r2SCAN meta-GGA run on In2AlF9 [P321] finished: largest longitudinal piezoelectric strain coefficient d = 3.6 pC/N, largest longitudinal piezoelectric stress coefficient e = 0.28 C/m², largest longitudinal piezoelectric voltage coefficient g = 69.0 mV m/N, hydrostatic piezoelectric coefficient = 0.0 pC/N, largest piezoelectric shear coefficient = 7.3 pC/N